formula	symmetry	case	method	remark	formation energy with Fermi level in mid gap [eV]
Bi10Mo3O24	C2	O vacancy, site 4c at 0.11 0.76 0.42, in the growth that favours it most	r²SCAN with HSE06 band edges	further charges may be stable	-0.01